According to HSE06+D3, I6Mg2Pb [No. 162] has a magnetic moment of 0.00 μB/formula unit.
At the DFT-PBEsol level, Mn6STe5 [No. 146] shows a magnetic moment of 0.00 μB/formula unit.
At the r²SCAN+rVV10 level, LaNi2Ge2 [I4/mmm] shows a magnetic moment of 0.00 μB/formula unit.
At the DFT-PBEsol level, NbReSi [No. 189] shows a magnetic moment of 0.00 μB/formula unit.
According to DFT-r2SCAN, Ba3N6NpTh2 [No. 12] has a magnetic moment of 0.00 μB/formula unit.
At the DFT-PBEsol level, V3HfCN3 [P4/mmm] shows a magnetic moment of 0.06 μB/formula unit.
At the r²SCAN+rVV10 level, CN2Ti4 [No. 63] shows a magnetic moment of 0.00 μB/formula unit.
According to r²SCAN+rVV10, Br2GeI2 [No. 15] has a magnetic moment of 0.00 μB/formula unit.
At the DFT-PBEsol level, CrF6Sb [No. 148] (remark: another spin order may be lower) shows a magnetic moment of 3.00 μB/formula unit.
At the r²SCAN+D4 level, P4Se4 [No. 15] shows a magnetic moment of 0.00 μB/formula unit.
According to r²SCAN+rVV10, Br2CdCl2Tl2 [No. 40] has a magnetic moment of 0.00 μB/formula unit.
At the r²SCAN+rVV10 level, cubic BaCl2 shows a magnetic moment of 0.00 μB/formula unit.
At the DFT-r2SCAN level, Co2InLa8 [No. 12] shows a magnetic moment of 0.00 μB/formula unit.
At the DFT-r2SCAN level, Co16HfRu4Zr3 [No. 215] (remark: another spin order may be lower) shows a magnetic moment of 30.80 μB/formula unit.
At the r²SCAN+rVV10 level, C7F5N2S2 [No. 15] shows a magnetic moment of 0.00 μB/formula unit.
According to DFT (LDA), AuPo2Te3 [No. 63] has a magnetic moment of 0.00 μB/formula unit.